Calculated properties

| crystal | space group | case | expt. | theory | result |
|---|---|---|---|---|---|
| SiO₂ | C222₁ | 2 GPa | SiO2 (amorphous, silica glass) at ambient pressure: linear thermal expansion coefficient = 0.55 10⁻⁶/K; SiO2 (quartz, P3121) at ambient pressure: standard entropy = 41.84 J/(mol K) (298.15 K); SiO2 (tridymite) at ambient pressure: heat capacity = 44.4 J/(mol K) (298 K); SiO2 (α-quartz, P3121) at ambient pressure: Grüneisen parameter = 0.69 (single crystal, 298 K) | PET-OMAD-S (machine-learned potential) | lowest ω_opt(Γ) (< 0 if imaginary) 58.93 cm⁻¹; orientation-averaged linear thermal expansion coefficient αL(300 K) 1.450 10⁻⁶/K; mode-averaged Grüneisen parameter at T = 300 K 0.071; isobaric heat capacity at 300 K 45.24 J/(mol K); entropy at 298.15 K 46.26 J/(mol K) |
| Ir₂RhLa | R-3m | - | - | r2SCAN meta-GGA | ΔE_hull 0.0 meV per atom; atomisation energy per atom 6.51 eV per atom; N(EF) 0.93 per eV per atom; γ_band 8.76 mJ/(mol K²); ρ 14.17 g/cm³; formation energy with SOC -0.612 eV per atom |
| AlMnCrV | F-43m | - | - | r2SCAN meta-GGA | ΔE_hull 0.0 meV per atom; atomisation energy per atom 4.02 eV per atom; N(EF) 0.10 per eV per atom; γ_band 1.00 mJ/(mol K²); ρ 5.86 g/cm³ |
| Cu₅PtY₆ | Cmmm | - | - | r2SCAN meta-GGA | ΔE_hull 30 meV per atom; atomisation energy per atom 4.57 eV per atom; N(EF) 0.56 per eV per atom; γ_band 16.0 mJ/(mol K²); ρ 6.95 g/cm³; formation energy with SOC -0.408 eV per atom |
| SnTe₂Se₆ | C2/m | - | - | r²SCAN+rVV10 | constant-volume heat capacity (Cv, 50 K) 99.9 J/(mol K); constant-volume heat capacity (Cv, 100 K) 172.8 J/(mol K); constant-volume heat capacity (Cv, 200 K) 208.8 J/(mol K); constant-volume heat capacity (Cv, 298 K) 216.9 J/(mol K); constant-volume heat capacity (Cv, 600 K) 222.3 J/(mol K); constant-volume heat capacity (Cv, 1000 K) 224.1 J/(mol K) |
| Zr3Fe | Pnma | - | - | r2SCAN meta-GGA | ΔE_hull 113 meV per atom; atomisation energy per atom 5.40 eV per atom; N(EF) 0.92 per eV per atom; γ_band 8.64 mJ/(mol K²); ρ 6.77 g/cm³ |
| Y3MoC3 | Cmcm | - | - | r2SCAN meta-GGA | ΔE_hull 0.0 meV per atom; atomisation energy per atom 6.29 eV per atom; N(EF) 0.34 per eV per atom; γ_band 5.60 mJ/(mol K²); ρ 5.50 g/cm³ |
| Mn2Co3Ge | P-3m1 | - | - | r2SCAN meta-GGA | ΔE_hull 19 meV per atom; atomisation energy per atom 4.31 eV per atom; N(EF) 0.45 per eV per atom; γ_band 6.42 mJ/(mol K²); ρ 8.66 g/cm³ |
| AuAg₂GeTe₄ | I-42m | - | - | r²SCAN+rVV10 | ΔE_hull 57 meV per atom; atomisation energy per atom 3.05 eV per atom; N(EF) 0.48 per eV per atom; γ_band 9.12 mJ/(mol K²); ρ 6.85 g/cm³; formation energy with SOC -0.017 eV per atom |
| Ru₂Al₂Cu | P4/m | (1+1) SL | - | PBEsol+DMFT | linear specific heat coefficient γ 10.660 mJ/(mol K²) |
| Ga4AsP3 | Cm | - | - | r2SCAN meta-GGA | orientation-averaged linear thermal expansion coefficient αL(300 K) 4.934 10⁻⁶/K; mode-averaged Grüneisen parameter at T = 300 K 0.704; isobaric heat capacity at 300 K 177.36 J/(mol K); entropy at 298.15 K 218.40 J/(mol K) |
| Eu₄OBr₆ | P6₃mc | - | - | r²SCAN+rVV10 | constant-volume heat capacity (Cv, 50 K) 143 J/(mol K); constant-volume heat capacity (Cv, 100 K) 217 J/(mol K); constant-volume heat capacity (Cv, 200 K) 254 J/(mol K); constant-volume heat capacity (Cv, 298 K) 264 J/(mol K); constant-volume heat capacity (Cv, 600 K) 272 J/(mol K); constant-volume heat capacity (Cv, 1000 K) 274 J/(mol K) |
| Ni₂NbSi | Fm-3m | - | - | PBEsol+DMFT | linear specific heat coefficient γ 5.216 mJ/(mol K²) |
| CoFe₁₄Mn | Cmmm | - | - | r2SCAN meta-GGA | ΔE_hull 41 meV per atom; atomisation energy per atom 4.58 eV per atom; N(EF) 0.60 per eV per atom; γ_band 22.6 mJ/(mol K²); ρ 7.83 g/cm³ |
| HfFe2 | Fd-3m | - | - | PBEsol+DMFT | linear specific heat coefficient γ 27.822 mJ/(mol K²) |
| YBO₃ | P-1 | - | - | r2SCAN meta-GGA | vibrational entropy at 50 K 3.5 J/(mol K); vibrational entropy at 100 K 18.0 J/(mol K); vibrational entropy at 200 K 51.0 J/(mol K); vibrational entropy at 298 K 80.0 J/(mol K); vibrational entropy at 600 K 146.0 J/(mol K); vibrational entropy at 1000 K 203.5 J/(mol K) |
| Ag₂AuTi | I4/mmm | keeping the ScAuAg₂ lattice | - | PBEsol+DMFT | linear specific heat coefficient γ 19.884 mJ/(mol K²) |
| Co₆NiRu | Pmm2 | - | - | PBEsol+DMFT | linear specific heat coefficient γ 93.28 mJ/(mol K²) |
| Ir₇Y₃B₂ | R-3m | - | - | r2SCAN meta-GGA | ΔE_hull 32 meV per atom; atomisation energy per atom 7.02 eV per atom; N(EF) 0.85 per eV per atom; γ_band 23.9 mJ/(mol K²); ρ 14.41 g/cm³; formation energy with SOC -0.800 eV per atom |
| Ti₃Si₂ | P4/mbm | - | - | r2SCAN meta-GGA | constant-volume heat capacity (Cv, 50 K) 9.0 J/(mol K); constant-volume heat capacity (Cv, 100 K) 44.0 J/(mol K); constant-volume heat capacity (Cv, 200 K) 90.0 J/(mol K); constant-volume heat capacity (Cv, 298 K) 106.5 J/(mol K); constant-volume heat capacity (Cv, 600 K) 120.0 J/(mol K); constant-volume heat capacity (Cv, 1000 K) 123.0 J/(mol K) |
| Zn₂Y | Imma | - | - | PET-MAD corrected by r²SCAN, by thermodynamic integration | melting temperature from a DFT-corrected interatomic potential 1437 K; latent heat of melting from a potential corrected by density functional theory 57.3 kJ/mol; volume change on melting (DFT-corrected potential) 4.4 % |
| ordered Hf₁.₅Ti₀.₅Ru | Amm2 | - | - | PBEsol+DMFT | linear specific heat coefficient γ 6.996 mJ/(mol K²) |
| ordered Hf₀.₅Ti₀.₅N | P4/mmm | - | - | r2SCAN meta-GGA | isobaric heat capacity at 300 K 40.0 J/(mol K); specific heat capacity at 300 K 0.314 kJ/(kg K); electronic heat capacity 0.6 J/(mol K) |
| In₂Th₃Y | Fmm2 | - | - | r²SCAN, quasi-harmonic to first order, at constant pressure, with the electrons' part, if any | CP (r²SCAN, T = 300 K) 154.2 J/(mol K) |